DFT results

DFT (r2SCAN) gives NaNpO4 (space group Cmmm) a r2SCAN-calculated gap in the absence of spin-orbit effects of 1.28 eV. DFT (r2SCAN) predicts that KMo2P3O14 (space group P21) has a Bader partial charge averaged over K sites of 0.92 e, a Bader partial charge averaged over Mo sites of 2.85 e, a Bader partial charge averaged over P sites of 3.90 e and a Bader partial charge averaged over O sites of -1.31 e. WC predicts that the neutral O vacancy (V_O) (site 3 of 4) in Na4TiO4 (space group P-1) (supercell size: 36 atoms, reference: pure elements) (remark: doubtful: it includes the strain energy of another functional's geometry) has an energy of formation of 6.0 eV. DFT-PBEsol gives Hf2ZrS6 (space group Cm) (remark: without LO-TO splitting) a highest optical phonon frequency at Γ of 401 cm^-1. r2SCAN+rVV10 shifted to the HSE06 gap gives C12H12AgN3O3S (space group P-1) a principal refractive index at 589 nm (41° from b) of 1.75, a refractive index n at 35° from [100] (λ = 589 nm) of 1.84 and a refractive index (589 nm, 45° from c) of 1.91. r2SCAN+rVV10 with HSE06 band edges predicts that the tetragonal SrO2(001)/hexagonal CdS(11-20) interface has a valence band offset E_v(SrO2) − E_v(CdS) of 0.0992 eV and a conduction band offset E_c(SrO2) − E_c(CdS) of 2.61 eV. DFT (r2SCAN) gives La5Cu2Ag5 (space group C2/m) a density of states at the Fermi level of 0.76 per eV per atom. DFT (r2SCAN) gives Mg migration by the interstitial mechanism in Al2O3 (space group C2/m) (θ-phase, charge +2) a migration energy barrier along the [0 1 0] direction of 0.50 eV, an upper bound on the migration barrier in the (2 0 -1) plane of 0.93 eV and a three-dimensional diffusion barrier (upper limit) of 1.48 eV. DFT (r2SCAN) gives Cu(BF4)F (space group C2/c) an atomic volume of 12 Å^3/atom. DFT (LDA) predicts that the (111) Sc6Sn2O surface (space group Fm-3m) (slab thickness = 15.3 Å) (remark: doubtful: it includes the strain energy of another functional's geometry) has a surface formation energy of 1.5 J/m². DFT (r2SCAN) predicts that α-AgF2 (for T = 300 K) has a κ_ph ∥ a of 3.7 W/m-K, a phonon thermal conductivity along b of 4.5 W/m-K and a c-axis lattice thermal conductivity of 1.3 W/m-K. DFT (r2SCAN) predicts that In8P6AsSb (space group Pm) has a calculated energy gap between occupied and unoccupied states of 0.173 eV. hybrid DFT (HSE06) gives the (10-2) surface of Sn3(PO4)2 (space group P21/c) (ending in O over O and 2 Sn, from the bulk band edges) a CBM depth below vacuum of 2.3 eV. r2SCAN + spin-orbit coupling predicts that conduction electrons in SrCdGe (space group Pnma) (remark: The undoped crystal's own electrons and holes change the coefficient by 10 μV/K or more up to 10²⁰ per cm³ at 300 K, up to 10²⁰ at 600 K and up to 10²¹ at 900 K, and the second set's often at heavier doping and lower temperature too. Those values hang on the overlap, and on giving electrons and holes the same relaxation time. r2SCAN can close a real gap. HSE06 gives these bands no gap) has a highest power factor normalised by the relaxation time at 300 K of 11 ×10¹⁰ W/(m K² s), a highest power factor normalised by the relaxation time at 600 K of 32 ×10¹⁰ W/(m K² s) and a highest power factor normalised by the relaxation time at 900 K of 49 ×10¹⁰ W/(m K² s). HSE06 + spin-orbit coupling predicts that conduction electrons in HfTi2Ni4As4 (space group Pm) has a highest power factor normalised by the relaxation time at 300 K of 2.1 ×10¹⁰ W/(m K² s), a highest power factor normalised by the relaxation time at 600 K of 5.2 ×10¹⁰ W/(m K² s) and a highest power factor normalised by the relaxation time at 900 K of 4.0 ×10¹⁰ W/(m K² s). r2SCAN+rVV10 predicts that hexagonal LaSeF(0001) with a cubic FeNi3(111) overlayer (remark: this method failed a lab check: work of separation) has a work of separation of 1.38 J/m². r2SCAN+U predicts that Mg30FeAlO32 (space group P4/mmm) has a saturation magnetic polarisation J_s of 0.059 T. DFT (r2SCAN) predicts that Cu2ZnO4 (space group Fd-3m) (at 300 K) has a phonon frequency below which 50% of the heat is carried of 71 cm^-1 and a phonon frequency below which 90% of the heat is carried of 200 cm^-1. DFT (r2SCAN) gives B7AlN8 (space group P3m1) a lowest optical phonon frequency at Γ (imaginary shown as negative) of 134.5 cm^-1, a Tr(κ_L)/3 at 300 K of 246.7 W/m-K, a basal-plane (⊥ c) lattice thermal conductivity at T = 300 K of 314.4 W/m-K, a κ_L,c(300 K) of 111.2 W/m-K and an average lattice thermal conductivity of the isotopically pure crystal at 300 K of 328.9 W/m-K. r2SCAN+U gives FeTi2O5 (space group C2/c) (for T = 600 K) a κ_ph ∥ a of 3.3 W/m-K, a phonon thermal conductivity along b of 3.4 W/m-K and a c-axis lattice thermal conductivity of 3.8 W/m-K. DFT (r2SCAN) gives Tl3HSe2O8 (space group C2/m) a shortest H–O distance of 1.21 Å, a shortest Se–O distance of 1.63 Å and a shortest Tl–O distance of 2.85 Å. MVS gives Al2BN2P (space group Imm2) a directional harmonic mean hole mass ⟨1/m_h*⟩⁻¹ of 0.424 m₀. DFT (r2SCAN) predicts that WRuB (space group Pnma) has an elastic shear modulus of 172 GPa, a tensile modulus of 439 GPa, a transverse contraction ratio of 0.28, a mass per unit volume of 14 g/cc, a bulk modulus −V(∂P/∂V) of 330 GPa and a universal anisotropy index A^U of 0.27. r2SCAN+U gives GaVO4 (space group P-1) a formation energy from the elements of -2.3 eV/atom.